First-principles data

| compound | space group | case | method | remark | result |
|---|---|---|---|---|---|
| GeNb2Se4 | P21/c | - | r2SCAN+rVV10 | - | hull distance 20 meV per atom; E_coh per atom 4.90 eV atom⁻¹; ρ 6.16 g cm⁻³ |
| CdO14P4V2 | P-1 | - | r2SCAN+U | - | net spin moment 0.19 Bohr magnetons per atom |
| H5PaTc | Immm | - | r2SCAN | - | magnitude of the spin contribution to the protactinium magnetic moment in the presence of SOC 0.25 μ_B |
| CaO3V | P-1 | - | r2SCAN+U | - | T_Curie 30 K; T_ord (mean field) 78 K; Curie–Weiss temperature 78 K; magnon bandwidth W 77 meV; magnon stiffness 29 meV Å²; exchange stiffness coefficient 0.20 pJ/m |
| Ni2Pt5Y2Zn | P4/mbm | - | r2SCAN | - | mean Bader charge on yttrium atoms 1.81 e; mean Bader charge on nickel atoms -0.03 e; mean Bader charge on platinum atoms -0.81 e; mean Bader charge on zinc atoms 0.50 e |
| Ge2RhRuSr | I-4m2 | - | r2SCAN | - | CIELAB lightness 72; color coordinate a* 4; CIELAB b* 0.00; C* 4 |
| Al2Ca3O6 | I4/mmm | - | r2SCAN | - | lattice dilation term of the bandgap temperature coefficient at room temperature -0.19 meV/K; band gap shift due to zero-point lattice expansion -45 meV; implicit (lattice dilation) shift of Eg at room temperature from its static-lattice value -81 meV |
| I4/mmm Bi2O2Se(112) grown on Pnma Ca3SiO(110) | - | - | r2SCAN+rVV10 | - | work of separation (WoS) 1.46 J/m²; minimum distance across the interface d_min 2.25 angstrom |
| HoIn5Ni | P4/mmm | - | r2SCAN+rVV10 | - | ρ 8.72 g cm⁻³; energy relative to the most stable decomposition products 3 meV per atom; D(EF) 0.41 per eV per atom |
| SrBe2As2 | I4/mmm | - | r2SCAN+rVV10 | - | heat of formation -0.75 eV atom⁻¹ |
| H2LaNpO6 | P-1 | - | r2SCAN + spin-orbit coupling | - | electronic band gap at the r2SCAN+SOC level 1.23 eV |
| IrLi2Na2O4 | C2/m | (001) face, 18.0 Å film | mTASK | - | largest single-site spin moment (m_max) 0.663 μ_B |
| B2Cl4 | Pbca | - | r2SCAN+rVV10 | - | per-atom electron population of the occupied B(2p) states 2.1; per-atom electron population of the occupied Cl(3p) states 5.2; Cl 3p-band center vs. VBM (occupied states) -2.30 eV |
| CsCuO | Cmcm | - | HSE06 | - | calculated Eg (direct) 2.463 eV |
| Se5Te | C2 | - | r2SCAN's bands fitted to HSE06's (with spin-orbit coupling) | - | HSE06+SOC band gap of the bands used 1.28 eV |
| I2S2Zr | P-1 | - | HSE06+D3 | - | volume 31.8 Å³ per atom |
| Sc2AgAl | P4/mmm | - | vdW-DF2 | - | mean density of states in a window of roughly ±0.2 eV centred on EF 0.810 states/eV per atom; mean Fermi velocity ⟨vF⟩ 2.914 10⁵ m/s |
| N4NbO2Sc2Ta | Pm | - | MACE-MPA-0 (machine-learned potential) | without LO-TO splitting | ω_max(Γ) 730 cm⁻¹ |
| P2S6Te | R3 | - | r2SCAN+rVV10 | - | hull distance 0.0 meV per atom; E_coh per atom 3.29 eV atom⁻¹; ρ 2.98 g cm⁻³; heat of formation with spin-orbit effects included -0.165 eV atom⁻¹ |
| HfN5Ti4 | I4/mmm | - | r2SCAN | - | heat of formation -1.91 eV atom⁻¹ |
| Ca3RuInP4 | P4/nmm | - | r2SCAN | - | volume 22.5 Å³ per atom |
| CoSe5Y7 | Cmc2_1 | - | r2SCAN | - | main component Vzz of the EFG tensor at Co -4.70 ×10²¹ V/m²; Co quadrupolar asymmetry parameter ηQ 0.89; unsigned quadrupole coupling constant (QCC) of Co 47.7 MHz; highest ν_NQR(Co) 9.36 MHz |
| Ba2FeN2 | C2/m | - | r2SCAN | - | hull distance 43 meV per atom; E_coh per atom 4.31 eV atom⁻¹; ρ 5.63 g cm⁻³ |
| L12 Pt3Ag | Pm-3m | +2% uniaxial strain along [110], other dimensions held | PBEsol | without LO-TO splitting | ω_max(Γ) 199 cm⁻¹ |